GeAsS (#2) / r²SCAN+rVV10 / bulk elastic modulus: 24 GPa
Sr<sub>6</sub>CdSnB<sub>6</sub>O<sub>18</sub> (#148) / r²SCAN / bulk elastic modulus: 85 GPa
ScAuAl2 (Cmcm) / r²SCAN / bulk elastic modulus: 113 GPa
Rb<sub>7</sub>Na<sub>3</sub>Er<sub>4</sub>IO<sub>3</sub>F<sub>21</sub> (#146) / r²SCAN+rVV10 / bulk elastic modulus: 45 GPa
scheelite gadolinium lithium fluoride / optB86b-vdW / bulk elastic modulus: 80 GPa [lab value: bulk modulus = 76 GPa (Birch-Murnaghan fit)]
Ga<sub>2</sub>V<sub>2</sub>Nb (#12) / PBEsol / bulk elastic modulus: 164 GPa
Pt<sub>5</sub>Ni (#12) / r²SCAN / bulk elastic modulus: 248 GPa
Ru<sub>2</sub>ZrLu (#225) / r²SCAN / bulk elastic modulus: 168 GPa
cadmium sulphate (#63) / PBEsol / bulk elastic modulus: 60 GPa
AlTaTi<sub>2</sub> (#63) / r²SCAN / bulk elastic modulus: 142 GPa
Re<sub>2</sub>TiV<sub>9</sub> (#65) / r²SCAN / bulk elastic modulus: 217 GPa
Zn<sub>4</sub>HgTe<sub>4</sub>S (#82) / PET-OMAD-S (machine-learned potential) / bulk elastic modulus: 50 GPa
Hf5ZnIn4 (P4/mmm) / r²SCAN / bulk elastic modulus: 109 GPa
ZnFeMn<sub>2</sub>N (#123) / r²SCAN / bulk elastic modulus: 144 GPa
SrBa<sub>3</sub>O<sub>4</sub> (#221) / r²SCAN / bulk elastic modulus: 79 GPa
PtMoO<sub>4</sub> (#109) / MACE-MPA-0 (machine-learned potential) / bulk elastic modulus: 205 GPa